Computed values

1. double-layer VCl3: r²SCAN+rVV10 (remark: this method failed a lab check: normal stiffness) normal stiffness 51.3 GPa/nm
2. double-layer CoCl2: r²SCAN+rVV10 (remark: this method failed a lab check: normal stiffness) normal stiffness 49.7 GPa/nm
3. double-layer LaHBr2: r²SCAN+rVV10 (remark: this method failed a lab check: normal stiffness) normal stiffness 37.8 GPa/nm
4. bilayer SnI4O12: r²SCAN+rVV10 (remark: this method failed a lab check: normal stiffness) normal stiffness 132.9 GPa/nm
5. double-layer CrI3: r²SCAN+rVV10 (remark: this method failed a lab check: normal stiffness) normal stiffness 37.8 GPa/nm
6. double-layer TcO3F: r²SCAN+rVV10 (remark: this method failed a lab check: normal stiffness) normal stiffness 61.6 GPa/nm